Computed values

| formula | symmetry | theory | remark | result |
|---|---|---|---|---|
| SrYBO4 | P21/m | r2SCAN meta-GGA | - | calculated energy band gap 5.06 eV |
| Co-In-Sn compound Co<sub>3</sub>InSn<sub>2</sub> | P-6m2 | r2SCAN meta-GGA | - | V/N 17.2 Å^3/atom |
| Zr-Cu-Zn compound Zr<sub>6</sub>CuZn<sub>5</sub> | Immm | r2SCAN meta-GGA | - | Zr 4d projected DOS at the Fermi level (states/eV per Zr atom) 0.85; Cu 3d projected DOS at the Fermi level (states/eV per Cu atom) 0.22; Zn 3d projected DOS at the Fermi level (states/eV per Zn atom) 0.009 |
| Mg<sub>2</sub>ZrCu<sub>4</sub>Ge (magnesium zirconium copper germanide) | P4/mmm | MACE-MPA-0 (machine-learned potential) | without LO-TO splitting | highest optical phonon frequency at Γ 283 cm-1 |